Task: estimate the r²SCAN shifted to the HSE06 gap result for AcGeF7 (P2_1/m, no. 11).
Answer: photon energy at which the direct absorption coefficient reaches 1 μm⁻¹ 9.07 eV, computed E_onset − Eg 0.26 eV, photon energy at which the direct absorption coefficient reaches 10 μm⁻¹ 9.75 eV, α_dir(589 nm) 0.00 per μm and ideal PCE at 0.5 μm absorber thickness (direct transitions only) 0.0 %

Task: estimate the r²SCAN shifted to the HSE06 gap result for Ag2ScGaS4 (I-4, no. 82).
Answer: photon energy at which the direct absorption coefficient reaches 1 μm⁻¹ 3.15 eV, computed E_onset − Eg 0.18 eV, photon energy at which the direct absorption coefficient reaches 10 μm⁻¹ 3.35 eV, α_dir(589 nm) 0.00 per μm and ideal PCE at 0.5 μm absorber thickness (direct transitions only) 2.9 %

Task: estimate the r²SCAN+U shifted to the HSE06 gap result for FeInF6 (R-3, no. 148).
Answer: photon energy at which the direct absorption coefficient reaches 1 μm⁻¹ 5.41 eV, computed E_onset − Eg 0.27 eV, photon energy at which the direct absorption coefficient reaches 10 μm⁻¹ 6.18 eV, α_dir(589 nm) 0.00 per μm and ideal PCE at 0.5 μm absorber thickness (direct transitions only) 0.0 %

Task: estimate the r²SCAN+rVV10 shifted to the HSE06 gap result for KGeBr3 (P21/m).
Answer: photon energy at which the direct absorption coefficient reaches 1 μm⁻¹ 3.90 eV, computed E_onset − Eg 0.10 eV, photon energy at which the direct absorption coefficient reaches 10 μm⁻¹ 4.04 eV, α_dir(589 nm) 0.00 per μm and ideal PCE at 0.5 μm absorber thickness (direct transitions only) 0.1 %

Q: What does r²SCAN shifted to the HSE06 gap+SOC give for Ge2PoO6 (P-31m, no. 162)?
A: The photon energy at which the direct absorption coefficient reaches 1 μm⁻¹ is 2.76 eV, the computed E_onset − Eg is 0.14 eV, the photon energy at which the direct absorption coefficient reaches 10 μm⁻¹ is 3.23 eV, the α_dir(589 nm) is 0.00 per μm and the ideal PCE at 0.5 μm absorber thickness (direct transitions only) is 7.0 %.

Q: What does r²SCAN shifted to the HSE06 gap give for MgAl2TiO6 (R3, no. 146)?
A: The photon energy at which the direct absorption coefficient reaches 1 μm⁻¹ is 5.31 eV, the computed E_onset − Eg is 0.07 eV, the photon energy at which the direct absorption coefficient reaches 10 μm⁻¹ is 5.41 eV, the α_dir(589 nm) is 0.00 per μm and the ideal PCE at 0.5 μm absorber thickness (direct transitions only) is 0.0 %.

Q: What does r²SCAN shifted to the HSE06 gap give for lithium hydrogen selenite (LiHSeO3) (P2_12_12_1, no. 19)?
A: The photon energy at which the direct absorption coefficient reaches 1 μm⁻¹ is 6.20 eV, the computed E_onset − Eg is 0.27 eV, the photon energy at which the direct absorption coefficient reaches 10 μm⁻¹ is 6.24 eV, the α_dir(589 nm) is 0.00 per μm and the ideal PCE at 0.5 μm absorber thickness (direct transitions only) is 0.0 %.

Task: estimate the r²SCAN+rVV10 shifted to the HSE06 gap result for SbAsF8 (P2_1/m, no. 11).
Answer: photon energy at which the direct absorption coefficient reaches 1 μm⁻¹ 5.65 eV, computed E_onset − Eg 0.20 eV, photon energy at which the direct absorption coefficient reaches 10 μm⁻¹ 5.84 eV, α_dir(589 nm) 0.00 per μm and ideal PCE at 0.5 μm absorber thickness (direct transitions only) 0.0 %